Calculated properties

When Al1 Ni1 Si1 (P42/mmc, tetragonal) (spin-orbit: if heavy) is calculated with anisotropic Eliashberg theory in r²SCAN, the r2SCAN superconducting critical temperature from the anisotropic Eliashberg equations with any spin–orbit coupling (SOC) correction applied is 0.0 K.